Simulation summary

r2SCAN+rVV10 predicts that BaGeRh (P4/nmm, tetragonal) has an unscreened free-carrier plasma energy ħω_p of 2.47 eV, a smallest eigenvalue of the unscreened plasma frequency tensor of 1.63 eV, an energy of the lowest plasmon mode of 10.51 eV, a −ε′/ε″ (633 nm) of 0.09, a solar absorptance of an opaque sample of 53 % and a visible transmittance T_vis at a film thickness of 10 nm of 45 %.
r2SCAN+rVV10 gives Immm Nb3B4(001) on P213 RuSi(110) a shortest film–substrate distance of 2.31 angstrom and an interface dipole potential of -1.20 eV.
r2SCAN gives CmCoH6 (R-3m, rhombohedral) a depth of the other spin channel's band edge below the valence band maximum of 0.81 eV and an opposite-spin conduction band edge above the CBM of 0.40 eV.
r2SCAN+rVV10 predicts that orthorhombic MoO3 (100)/trigonal HfS2 (0001) has a separation work of 0.175 J/m^2, a shortest film–substrate distance of 3.04 angstrom and an interface dipole potential of 0.419 eV.
HSE06 gives Al5PdY (P4/mmm, tetragonal) a DOS near E_F (about ±0.2 eV) of 0.268 states/eV per atom, a G_VRH of 66.26 GPa, a Young's modulus E in the Hill approximation of 161.4 GPa, an elastic tensor component C11 of 203.8 GPa, an elastic tensor component C12 of 21.04 GPa and an elastic tensor component C13 of 51.66 GPa.
PET-OMat-S (machine-learned potential) predicts that CrMgN2 (P63/mmc, hexagonal) has a bulk elastic modulus of 240 GPa.
r2SCAN predicts that Cs2CO3 (P21/c) has a NN C–O separation of 1.29 angstrom and a NN Cs–O separation of 3.02 angstrom.
r2SCAN+U gives Ba2CaWO6 (barium calcium tungsten oxide) (Fm-3m, cubic) a magnetization M of 0.00 μB/atom.